cubic SiC2N4(100) (distorted by relaxation)/tetragonal WSi2(001) stack
functional: r2SCAN+rVV10
remark: this method missed its lab check
electronic permittivity of the film's bulk crystal along the normal: 2.49